Calculated properties

crystal  symmetry  case  functional  result
LaAl$_{2}$Si$_{2}$  P-3m1, #164  -  Meep, on r²SCAN  dense-line contrast of the mask 91.6 %; mask ΔBF between two pitches 14.6 nm
Cd$_{2}$SnSe$_{3}$S  Cm, #8  -  B3PW91  theoretical minimum direct band gap 2.433 eV
ordered In$_{0.75}$Al$_{1.25}$O$_{3}$  Ia-3d, #230  T = 300 K  DFT-r2SCAN  ω at 50% κ$_{ph}$ accumulation (100 nm grains) 62 cm⁻¹; ω at 90% κ$_{ph}$ accumulation (100 nm grains) 375 cm⁻¹
Cu2PO4  P-1  -  DFT-r2SCAN  DOS(E$_{F}$) 0.18 per eV per atom
NbAu$_{2}$  I4/mmm, #139  -  DFT-PBEsol  density of electronic states g(E) within roughly 0.2 eV on either side of the Fermi level 0.732 states/eV per atom; average v$_{F}$ 3.434 10⁵ m/s; Drude ħω_p (rms average over x, y and z) 3.936 eV; in-plane Drude plasma frequency 3.982 eV; Drude plasma energy ħω_p along the c axis 3.843 eV; direction-averaged ρλ 12.88 10⁻¹⁶ Ω m²
CsNbO$_{3}$  P4mm, #99  -  DFT-PBEsol  G$_{VRH}$ 31.10 GPa; modulus of elasticity (Hill average) 81.15 GPa; C$_{11}$ 148.3 GPa; C$_{12}$ 95.90 GPa; C$_{13}$ 46.13 GPa
Mg2TeSe  Cm  Mg vacancy, site 2a at 0.23 0 0.74, in the growth that favours it most  r²SCAN+rVV10 with HSE06 band edges  charge-state +2 formation energy (E$_{F}$ at the VB maximum) 1.58 eV; charge-state -1 formation energy (E$_{F}$ at the VB maximum) 3.16 eV; charge-state -2 formation energy (E$_{F}$ at the VB maximum) 4.92 eV
K$_{2}$LiIrH$_{6}$  P-3m1, #164  -  LDA+SOC  V/N 13 Å3/atom